Simulation summary

When CuGaTe2 (copper gallium telluride) (#115) is calculated with r2SCAN+rVV10, the net moment per formula unit is 0.00 μB.
When NiMnS2O8 (#164) is calculated with LDA+U (remark: another spin order may be lower), the total magnetic moment is 7.00 μB per formula unit.